BaCu2P4 in I4/mmm | PET-OMat-S (machine-learned potential) | lowest zone-center optical phonon frequency (negative if imaginary) 63.41 cm⁻¹
Ba3La in P-6m2 | HSE06 | lowest zone-center optical phonon frequency (negative if imaginary) 20.68 cm⁻¹
tetragonal AgCuCdSiSe4 in I-4, #82 | GGA-PBEsol | lowest zone-center optical phonon frequency (negative if imaginary) 32.88 cm⁻¹
HfCrSi2C4 in P3m1, on the lattice of HfMoSi2C4 | GGA-PBEsol | lowest zone-center optical phonon frequency (negative if imaginary) 54.06 cm⁻¹
tetragonal Ta5Fe in P4/mmm, #123, (100) in-plane biaxial strain of -2.4% | HSE06 | lowest zone-center optical phonon frequency (negative if imaginary) 42.14 cm⁻¹
rhombohedral Au2SiSb in R3m, #160 | GGA-PBEsol | lowest zone-center optical phonon frequency (negative if imaginary) 57.85 cm⁻¹ | basal-plane resistivity due to electron-phonon scattering at 300 K 27.80 μΩ·cm | phonon-limited resistivity along the c axis at 300 K 33.11 μΩ·cm | electron-phonon coupling constant λ 1.173 | electron MFP at 300 K 3.524 nm
half-Heusler TiPdSn | GGA-PBEsol | lowest zone-center optical phonon frequency (negative if imaginary) 194.6 cm⁻¹
hexagonal V4ZnC2P in P-6m2, #187 | GGA-PBEsol | lowest zone-center optical phonon frequency (negative if imaginary) 107.3 cm⁻¹ | basal-plane resistivity due to electron-phonon scattering at 300 K 32.06 μΩ·cm | phonon-limited resistivity along the c axis at 300 K 32.21 μΩ·cm | electron-phonon coupling constant λ 0.245 | electron MFP at 300 K 7.309 nm
orthorhombic HfZr2GeO8 in Cmm2, #35, same cell size and shape as HfTi2GeO8 | r²SCAN | lowest zone-center optical phonon frequency (negative if imaginary) -120.7 cm⁻¹ | ⟨ε∞⟩ 4.452 | orientationally averaged refractive index in the long-wavelength limit 2.110
tetragonal La3ZnIn2 in P4/mmm, #123 | WC | lowest zone-center optical phonon frequency (negative if imaginary) 59.64 cm⁻¹
rhombohedral ZnSnF6 in R-3, #148 | HSE06 | lowest zone-center optical phonon frequency (negative if imaginary) 80.73 cm⁻¹
fluorite-type PtSn2 in Fm-3m | HSE03 | lowest zone-center optical phonon frequency (negative if imaginary) 129.2 cm⁻¹
trigonal AgAlS2 in P3m1, #156 | r²SCAN | lowest zone-center optical phonon frequency (negative if imaginary) 34.46 cm⁻¹ | ⟨ε∞⟩ 6.811 | orientationally averaged refractive index in the long-wavelength limit 2.610 | birefringence (ne − no) 0.193; vs experiment: AgAlS2 (chalcopyrite, I-42d): refractive index 2.3
orthorhombic GdWO4 in Cmmm, #65 | MACE-MPA-0 (machine-learned potential) | lowest zone-center optical phonon frequency (negative if imaginary) 74.19 cm⁻¹
cubic ordered Mg0.25Zn0.75Te in P-43m, #215, (110) in-plane biaxial strain of +3% | r²SCAN | lowest zone-center optical phonon frequency (negative if imaginary) 57.94 cm⁻¹ | ⟨ε∞⟩ 7.107 | orientationally averaged refractive index in the long-wavelength limit 2.666
rhombohedral TlBiS2 in R-3m, #166, at 0.5 GPa | GGA-PBEsol | lowest zone-center optical phonon frequency (negative if imaginary) 45.29 cm⁻¹